Computed values

compound, symmetry, case, method, work function [eV]
Ga2Ti5(1 0 0) slab, No. 74, -, DFT-PBEsol, 4.3
Fe5Co, Cmmm, "(110) surface, ending in Fe over Fe, Fe and Co", DFT-r2SCAN, 4.2
VCr2, Cmcm, "(010) surface, 18.2 Å film", DFT-PBEsol, 4.9
NiPSc(2 1 0) slab, No. 62, no spin, DFT-r2SCAN, 3.8
B3CrV(0 0 1) slab, No. 63, "top layer B3CrV, then B3CrV", DFT-r2SCAN, 5.1
YCu2Sb2, Cmcm, (151) surface, r²SCAN+rVV10, 4.4
Ir3Ni(1 1 0) slab, No. 123, 5.7 Å film, HISS, 5.4
CuNb2Si2(1 1 0) slab, No. 71, -, DFT-r2SCAN, 4.5
C2TaTi(0 0 1) slab, No. 123, "top layer TiC, then TaC", DFT-r2SCAN, 4.0
Y3VAl12C12, P-3m1, (0001) surface, DFT-r2SCAN, 2.3
PdSiZr(2 1 0) slab, No. 62, -, DFT-PBEsol, 4.3
Fe2Si2Y(1 0 1) slab, No. 139, "top layer Fe, then Si", DFT-r2SCAN, 4.4
CoSiV(1 0 1) slab, No. 62, "top layer VSi, then V", DFT-r2SCAN, 4.2
LiTeBr4, Cccm, (010) surface, r²SCAN+rVV10, 5.5
Ca5InZn2(1 0 1) slab, No. 140, "top layer Ca, then Ca and Zn", DFT-r2SCAN, 2.7
Nb2O3, C2/c, "(100) surface, 8.2 Å film", r²SCAN+D3(BJ)-ATM, 4.2
Pd2Si2Tm(0 0 1) slab, No. 139, "top layer Tm, then Si", DFT-r2SCAN, 3.0
IrRuSc2, -, "(110)-oriented slab, about 9 Å thick", DFT-HSE06, 4.1
LaO6Ta2(4 0 -3) slab, No. 12, -, DFT-r2SCAN, 2.7
PPtY(10-10) slab, No. 187, "top layer P, then Pt", DFT-r2SCAN, 5.7
ZrMoAl6, P4/mmm, (112) surface, DFT-r2SCAN, 4.1
CN3Ti4(01-15) slab, No. 166, "top layer N, then Ti, N, Ti and C", DFT-r2SCAN, 3.8
AlHf2Nb(1 1 0) slab, No. 123, -, DFT-r2SCAN, 4.4
AlMg2Tm3(1 0 0) slab, No. 65, -, DFT-r2SCAN, 3.6